Simulation summary

With hybrid DFT (HSE06), we obtain for a LaMnSbO(100) slab [No. 129] (outermost layer LaMnSbO, subsurface LaMnSbO, from the bulk band edges) a valence band maximum below the vacuum level of 3.87 eV.

With DFT (r2SCAN), we obtain for a RbAlF$_4$(001) slab [No. 127] (outermost layer a half layer of Rb, subsurface F, from the bulk band edges) a valence band maximum below the vacuum level of 6.26 eV.

Calculations on the (0001) surface of Tl2SrO2 [R-3m] with DFT (r2SCAN) yield a valence band maximum below the vacuum level of 5.19 eV.

Calculations on the (100) surface of SrMgB2O5 [P21/c] (ending in O over O and MgB, from the bulk band edges) with hybrid DFT (HSE06) yield a valence band maximum below the vacuum level of 7.32 eV.